According to r²SCAN, K$_{3}$VO$_{2}$(SO$_{4}$)$_{2}$ (space group P2$_{1}$) has a highest polar longitudinal frequency of 1295 cm-1.
According to r²SCAN, MgPtAuZn (space group I-4m2) has a mean Bader basin volume (Mg) of 5.2 Å³, a mean Bader basin volume (Pt) of 22.8 Å³, a mean Bader basin volume (Au) of 21.7 Å³ and a mean Bader basin volume (Zn) of 12.3 Å³.
According to HSE06+D3(BJ), the zirconium molybdenum selenide ZrMoSe$_{4}$ (space group Cm) has a computed band gap of 0.00 eV.
According to r²SCAN, intermetallic Co$_{24}$Ni$_{5}$ (space group I-43m) has a magnetic moment of 1.62 μB per atom.
At the r²SCAN level, Mg6MnO8 (space group Fm-3m) shows a bulk modulus of 152 GPa, a shear modulus of 114 GPa and a Young's modulus of 274 GPa.
At the r²SCAN level, V6WMn2 (space group C2/m) shows a plasma frequency of 4.94 eV, a rms Fermi velocity of 4.01 ×10⁵ m/s, a resistivity times mean free path of 8.90 ×10⁻¹⁶ Ω m², a lowest plasma frequency of 4.34 eV, a highest plasma frequency of 5.77 eV and a resistivity times mean free path along best axis of 6.51 ×10⁻¹⁶ Ω m².
According to r²SCAN, the europium yttrium selenide EuY$_{3}$Se$_{4}$ (space group Pmmm) has a formation energy of -2.08 eV per atom.
According to r²SCAN, intermetallic Mg$_{3}$ZrPt$_{2}$ (space group Pmc2$_{1}$) (remark: metallic, and in good metals electrons carry most of the heat) has a bulk over shear modulus of 3.58, a longitudinal sound speed of 4.06 km/s, a transverse sound speed of 1.83 km/s, a mean sound speed of 2.07 km/s, a Debye temperature of 232 K and a minimum lattice thermal conductivity of 0.61 W/(m K).